- K2CaCuF6 (P4/mmm): DFT-r2SCAN conventional cell volume 150.4 Å³, number of formula units Z 1, volume per atom 15.04 Å³
- orthorhombic AgCuGe2Te4 (Fmm2): r2SCAN+rVV10 conventional cell volume 911.7 Å³, number of atoms in the cell 32
- tetragonal Fe4Ni5Al10 (I4/m): DFT-PBEsol conventional cell volume 455.2 Å³, number of atoms in the cell 38, volume per atom 11.98 Å³
- trigonal GaAsSiTe (P3m1): HSE06+D3(BJ) conventional cell volume 98.44 Å³, number of formula units Z 1, volume per atom 24.61 Å³
- chalcopyrite ZnSnP2 (I-42d): DFT-PBEsol conventional cell volume (16 atoms) 356.8 Å³, volume per atom 22.30 Å³
- SrMg2As2 (P-3m1): MACE-MPA-0 (machine-learned potential) conventional cell volume (5 atoms) 127.1 Å³
- La3SmN4 (P2/c): DFT-r2SCAN conventional cell volume 288.2 Å³, number of formula units Z 2, volume per atom 18.01 Å³
- trigonal MgGeN2 (P3m1): PET-MAD-S 1.6+D3(BJ) (machine-learned potential) conventional cell volume 47.22 Å³, number of atoms in the cell 4
- monoclinic AuSc6Se5 (C2/m): DFT-r2SCAN conventional cell volume (Z = 2) 497.5 Å³, volume per atom 20.73 Å³
- Ru4CuAl5 (P4/mmm): DFT-PBEsol conventional cell volume 132.0 Å³, number of atoms in the cell 10, volume per atom 13.20 Å³
- β-PbO (Pbcm): PBE+D3(BJ) conventional cell volume 155.7 Å³, number of formula units Z 4, volume per atom 19.46 Å³
- NiAs-type MnSe (P63/mmc): DFT-PBE conventional cell volume (4 atoms) 78.76 Å³, volume per atom 19.69 Å³